Task: estimate the r²SCAN+rVV10 result for monolayer PdS2 on NbN(100) (remark: the sheet didn't stay whole).
Answer: interface distance d 2.507 Å and work function Φ of the contact 3.125 eV

Q: What does r²SCAN+rVV10 give for the Mo-terminated CuAl2-structured Mo2B (001)–Ir (111) interface?
A: The interface spacing is 2.21 Å.

Task: estimate the r²SCAN+rVV10 result for Ta(110) on CaF2(111) (fluorite structure).
Answer: interface spacing 2.31 Å

Q: What does r²SCAN+rVV10 give for the Al2O3 (11−20) (corundum type)–Rh (001) interface?
A: The interface spacing is 1.71 Å.

Q: What does r²SCAN+rVV10 give for the B-terminated aluminium diboride-structured AlB2 (0001)–TiN (001) interface?
A: The interface spacing is 2.32 Å.

Task: estimate the r²SCAN+rVV10 result for the fluorite-structured SrF2 (111)–Rh (111) interface.
Answer: interface spacing 2.38 Å

Task: estimate the r²SCAN+rVV10 result for the HfO2 (111) (baddeleyite type)–Fe (110) interface.
Answer: interface spacing 1.38 Å